Cl6 Ru1 Zn1 (space group #12) by HSE06 hybrid DFT → calculated least direct gap 2.12 eV
ordered Mg0.5Cd0.5Se (space group #160), Co substituting for Mg (Co_Mg), at the chemical potential limit most favorable to the defect by r²SCAN+rVV10 with HSE06 band edges → formation energy with Fermi level at valence band top (charge +2) 1.11 eV, formation energy with Fermi level at valence band top (charge +1) 0.22 eV, formation energy with Fermi level at valence band top (charge 0) 0.26 eV, formation energy with Fermi level at valence band top (charge -1) 2.68 eV